Computed values

Calculations on WMoS4 (No. 7) with rev-vdW-DF2 yield a net moment m per formula unit of 0.00 μ_B.